crystal	space group	method	result
Rb2TeI6	Fm-3m	AM05	cell volume V 1619 Å³; number of atoms in the cell 36
MnNi	Pmmn	DFT-PBEsol	volume of the conventional unit cell 41.08 Å³; number of atoms in the cell 4
In4AsSb3	I-42m	OFR2	unit cell volume 524.6 Å³; number of formula units Z 2
CsCuBr3	I4/mmm	DFT-PBEsol	cell volume 582.4 Å³; number of formula units Z 4
MgHg3Te4	P-43m	r2SCAN+rVV10	unit cell volume 275.1 Å³; number of formula units Z 1
HfAuCu4	F-43m	DFT-HSE06	unit cell volume 334.3 Å³; number of formula units Z 4
HfZr3O8	Pmmm	DFT-r2SCAN	unit cell volume (12 atoms) 153.1 Å³
rubidium	Im-3m	PBEsol+D3	unit-cell volume 166.3 Å³; number of atoms in the cell 2
BeCd3SeTe3	R3m	DFT-PBEsol	unit cell volume (hexagonal axes, Z = 3) 714.3 Å³
Fr2KDyCl6	Fm-3m	r2SCAN+rVV10	cell volume V (40 atoms) 1368 Å³
Nd2Fe15Al2	R-3m	DFT-r2SCAN	volume of the conventional unit cell (hexagonal axes, Z = 3) 821.4 Å³
Sn2V4C3Ge3	P3m1	rev-vdW-DF2	unit cell volume 200.2 Å³; number of atoms in the cell 12
AgHg4Br5	Imm2	r2SCANh	volume of the conventional unit cell (Z = 2) 601.8 Å³; volume per atom 30.09 Å³
ZrRuRh2B	P4/mmm	DFT-r2SCAN	unit cell volume 69.20 Å³; number of atoms in the cell 5
W2Cr5	C2/m	DFT-PBEsol	unit cell volume 176.5 Å³; number of atoms in the cell 14
Sc2O2Se	P-3m1	MACE-MPA-0 (machine-learned potential)	unit cell volume 73.11 Å³; number of formula units Z 1
TiNb2MoS8	Imm2	rev-vdW-DF2	unit cell volume (24 atoms) 451.8 Å³
K3SbSe3	R3m	DFT-HSE06	unit cell volume (hexagonal axes, Z = 3) 731.4 Å³
ScIn3Ga2As6	Cm	PET-OMAD-S+D3(BJ) (machine-learned potential)	conventional cell volume 610.0 Å³; number of formula units Z 2
CdHgZn3O5	R3m	DFT-r2SCAN	cell volume V (hexagonal axes) 411.1 Å³; number of formula units Z 3
Ca3HfV12O32	C2/m	DFT-HSE06	unit cell volume 1268 Å³; number of formula units Z 2
Bi2ScAlO6	R3	MACE-MPA-0 (machine-learned potential)	unit-cell volume (hexagonal axes, 30 atoms) 388.0 Å³; volume per atom 12.93 Å³
NaAs	P4/mmm	BLYP	unit cell volume (Z = 1) 44.11 Å³
TiW3Al2C2	P3m1	SevenNet-l3i5 (machine-learned potential)	unit cell volume 108.2 Å³; number of formula units Z 1